## AlCuCoRu (P4mm), +2.25% shear strain between [001] and [110]
PBEsol+DMFT results
electronic specific-heat coefficient γ: 19.128 mJ/(mol K²)

## VPdCuO6 (P-421m)
r²SCAN, harmonic, at constant volume results
harmonic vibrational heat capacity at 298 K calculated with r2SCAN: 166.5 J/(mol K)

## MnCuSbS4 (Imma)
DFT-r2SCAN results
energy above hull (E_hull): 43 meV per atom
cohesion energy: 3.57 eV atom⁻¹
density of states at the Fermi energy: 0.37 per eV per atom
unrenormalised electronic heat capacity coefficient: 6.16 mJ/(mol K²)
density: 4.45 g/cm3
E_form (SOC): -0.500 eV atom⁻¹

## IrRu4Ti5 (P4/mmm)
DFT-r2SCAN results
energy above hull (E_hull): 15 meV per atom
cohesion energy: 6.43 eV atom⁻¹
density of states at the Fermi energy: 0.35 per eV per atom
unrenormalised electronic heat capacity coefficient: 8.3 mJ/(mol K²)
density: 9.58 g/cm3
E_form (SOC): -0.852 eV atom⁻¹

## V4WRh5 (Pmmm)
DFT-r2SCAN results
energy above hull (E_hull): 51 meV per atom
cohesion energy: 5.73 eV atom⁻¹
density of states at the Fermi energy: 0.87 per eV per atom
unrenormalised electronic heat capacity coefficient: 20.4 mJ/(mol K²)
density: 10.91 g/cm3
E_form (SOC): -0.339 eV atom⁻¹

## GdNpRu2 (P4/mmm)
DFT-r2SCAN results
energy above hull (E_hull): 73 meV per atom
cohesion energy: 5.56 eV atom⁻¹
density of states at the Fermi energy: 0.85 per eV per atom
unrenormalised electronic heat capacity coefficient: 8.00 mJ/(mol K²)
density: 12.55 g/cm3
E_form (SOC): -0.347 eV atom⁻¹

## BiAu3Ca2 (P6/mmm)
DFT-r2SCAN results
energy above hull (E_hull): 99 meV per atom
cohesion energy: 3.47 eV atom⁻¹
density of states at the Fermi energy: 0.47 per eV per atom
unrenormalised electronic heat capacity coefficient: 6.66 mJ/(mol K²)
density: 10.11 g/cm3
E_form (SOC): -0.677 eV atom⁻¹

## MnSnSe4 (P2/m)
r²SCAN+rVV10 results
isochoric heat capacity C_V at T = 50 K: 49.8 J/(mol K)
isochoric heat capacity C_V at T = 100 K: 102.0 J/(mol K)
isochoric heat capacity C_V at T = 200 K: 134.4 J/(mol K)
isochoric heat capacity C_V at T = 298 K: 142.2 J/(mol K)
isochoric heat capacity C_V at T = 600 K: 147.6 J/(mol K)
isochoric heat capacity C_V at T = 1000 K: 148.8 J/(mol K)